With r2SCAN+rVV10, we obtain for a-Hf$_{18.7}$Ti$_{14.7}$O$_{66.7}$ (remark: a learned potential made the glass) a 300 K min. thermal conductivity (Cahill-Pohl) of 0.98 W m-1 K-1, a high-temperature limit of the Cahill-Pohl minimum thermal conductivity of 1.1 W m-1 K-1, a longitudinal sound speed c$_{L}$ of 4.98 km s⁻¹ and a transverse acoustic velocity of 2.66 km s⁻¹.
With r²SCAN, we obtain for Ag$_{3}$CuSc$_{4}$ in P4/mmm, No. 123 a calculated E$_{gap}$ of 0.00 eV.
With r²SCAN, we obtain for GaPtSc$_{4}$O in Cmcm, No. 63 a worst-axis resistivity scaling figure of merit ρ$_{0}$ × λ of 96.9 ×10⁻¹⁶ Ω m².
Calculations on InPdTb in P-62m, No. 189 with r²SCAN yield a CIE L* of 76, a CIE a* of -3, a CIELAB yellow-blue coordinate b* of 0.00 and a colour coordinate C* (CIELAB) of 3.
With r²SCAN, we obtain for SnGaTlHgBr$_{4}$ in Cm, No. 8 a cell volume per atom of 32.5 A^3/atom.
Calculations on NaGeCO$_{7}$P in P2$_{1}$/m, No. 11 with r²SCAN yield an energy offset between the first and second valence bands of 0.00 eV.
With r²SCAN, we obtain for TiPdPtCu in I-4m2 an unscreened plasma energy of the conduction electrons of 4.37 eV, a lowest principal unscreened plasma frequency of 3.53 eV, a lowest bulk plasmon energy of 10.89 eV, a solar-weighted absorptance of an optically thick sample of 43 %, a T$_{lum}$ (film thickness 10 nm) of 16 % and a hyperbolic bandwidth of 0.27 eV.
With r²SCAN, we obtain for Zn$_{2}$MgLa$_{8}$ in C2/m, No. 12 a La 5d electron count per atom (filled states) of 2.4, a centre of gravity of the occupied La 5d states with respect to the Fermi energy of -1.03 eV, a La 4f electron count per atom (filled states) of 0.1, a centre of gravity of the occupied La 4f states with respect to the Fermi energy of -0.68 eV, a Zn 3d electron count per atom (filled states) of 9.9 and a centre of gravity of the occupied Zn 3d states with respect to the Fermi energy of -7.14 eV.
Calculations on the (11-1) surface of SnSi2O6 in C2/c (ending in O over Si) with r²SCAN yield a filled surface-state position with respect to the VB maximum of 0.70 eV and a mean of the two principal surface stresses (tension positive) of -0.9 N/m.
Calculations on an O vacancy (V$_\text{O}$) in ZnMg$_{3}$O$_{4}$ in P-43m, No. 215 with r2SCAN with HSE06 band edges (remark: further charges may be stable) yield a FWHM at room temperature of the luminescence from electron capture by a centre of charge +2 of 0.61 eV.
Calculations on plutonium trichloride (PuCl$_{3}$) in P6$_{3}$/m, No. 176 with r²SCAN yield a Pugh's ratio B/G of 1.93, a longitudinal wave speed c$_{L}$ of 3.41 km s⁻¹, a v$_{t}$ of 1.89 km s⁻¹, a Debye-averaged speed of sound of 2.10 km s⁻¹, a Debye characteristic temperature of 213 K and a minimum phonon thermal conductivity of 0.46 W m-1 K-1.
With r²SCAN, we obtain for SnMn$_{4}$Se$_{8}$ in R-3m, No. 166 a rigidity modulus of 23.1 GPa, a modulus of elasticity of 56.4 GPa, a Poisson's coefficient ν of 0.22, a ρ$_{calc}$ of 5.13 g/cm³, a bulk modulus B of 30.9 GPa and a universal anisotropy of 0.73.
Calculations on MnV2O5 in Cmcm with HSE yield a calculated E$_{gap}$ of 1.70 eV.
Calculations on NiIrSi$_{2}$ in Pmc2$_{1}$, No. 26 with GGA-PBEsol yield a lowest optical phonon frequency at Γ (imaginary shown as negative) of 121.5 cm⁻¹.
With HISS, we obtain for the (11-20) surface of Cd3HgTe4 in P3m1 (6.9 Å film) an E$_{vac}$ − E$_{CBM}$ of 3.50 eV.
Calculations on LaPtAu4 in R3m with r²SCAN yield an Au 5d electron count per atom (filled states) of 9.7 and a centre of gravity of the occupied Au 5d states with respect to the Fermi energy of -4.75 eV.
Calculations on NiCoB in Fmmm, No. 69 with r²SCAN yield a principal component of the electric field gradient at the cobalt site of 3.62 ×10²¹ V/m², an EFG asymmetry parameter η at the Co site of 0.39, a Co quadrupolar coupling magnitude of 36.8 MHz, a highest NQR transition frequency for Co of 7.75 MHz, a principal component of the electric field gradient at the nickel site of 4.11 ×10²¹ V/m² and an EFG asymmetry parameter η at the Ni site of 0.57.
With r²SCAN, we obtain for Zr3O4NF in Amm2 a cell volume per atom of 10.4 A^3/atom.
Calculations on a sheet of TiSnSe4 in P2/c (1 layer) with rVV10 yield a cleavage energy E$_{cl}$ of 0.40 J m-2.
Calculations on CrV$_{3}$B$_{8}$ in P6/mmm, No. 191 with HSE yield a net magnetization of 0.09 μB per atom.
Calculations on VCuK$_{2}$Se$_{2}$S$_{2}$ in C2/c, No. 15 with HSE yield a calculated smallest direct band-gap energy E$_{g}$,dir of 2.27 eV.
With HSE, we obtain for N vacancy in Ga7BN8 in Cm (site 4b at 0.08 0.28 0.53) (remark: further charges may be stable) a FWHM at room temperature of the luminescence from electron capture by a centre of charge +2 of 0.60 eV.
With HSE, we obtain for SrCa2O3 in P-3m1 a calculated lowest direct bandgap of 5.276 eV.
With r²SCAN, we obtain for Ga$_{7}$Cu$_{2}$Ca$_{3}$ in R-3m, No. 166 a real part of the dielectric function at 633 nm of -11 and an imaginary permittivity ε″ at 633 nm of 20.